First-principles data

Crystal  Space group  Functional  Remark  Result
PtF₄  Fdd2, #43  r2SCAN+rVV10  -  cell volume (40 atoms) 491.2 Å³
Pb₂HfNbSe₆  P4/mmm, #123  MACE-MPA-0 (machine-learned potential)  -  cell volume (10 atoms) 269.9 Å³
ordered Sb₂Se₀.₅S₀.₅Te₂  Pm, #6  PET-OMAD-S+D3(BJ) (machine-learned potential)  -  cell volume 276.0 Å³; number of atoms in the cell 10
Ba₂SrRuSe₆  I4/m, #87  MACE-MPA-0 (machine-learned potential)  -  cell volume 590.0 Å³; number of formula units Z 2
InAl₂P₂As  I4̄m2, #119  PET-OMat-S (machine-learned potential)  -  cell volume 281.4 Å³; number of atoms in the cell 12; volume per atom 23.45 Å³
Cs2(AsF6)Cl  R-3m  r²SCAN  -  cell volume (hexagonal axes) 1375 Å³; number of formula units Z 6
MnP-type ZrTe  -  vdW-DF-cx  -  cell volume (Z = 4) 195.0 Å³; volume per atom 24.38 Å³
Mo₆BC₂  P3̄1m, #162  r²SCAN  -  cell volume 113.9 Å³; number of formula units Z 1
BaMgPdZn  Cm, #8  BEEF-vdW  -  cell volume 218.4 Å³; number of formula units Z 2
NiPdAuZn  Pmmm, #47  HSE06  doubtful: the cell isn't fully relaxed  cell volume 58.32 Å³; number of atoms in the cell 4
Ba2RhNbSe6  P-3m1  r2SCAN+rVV10  -  cell volume 257.9 Å³; number of formula units Z 1
LN-type ZnSnO₃  -  SevenNet-0 (machine-learned potential)  -  cell volume (hexagonal axes, Z = 6) 352.5 Å³
MgCdZnHgS4  Pmm2  PBEsol+D3(BJ)  -  cell volume 177.6 Å³; number of formula units Z 1; volume per atom 22.20 Å³
SrAu₂Ga₂  P4/nmm, #129  r²SCAN  -  cell volume (Z = 2) 213.7 Å³
CaMgZn₂In  I4̄m2, #119  r2SCAN+D4  -  cell volume (Z = 2) 219.0 Å³
MnPd₂  Immm, #71  r²SCAN  -  cell volume 89.22 Å³; number of atoms in the cell 6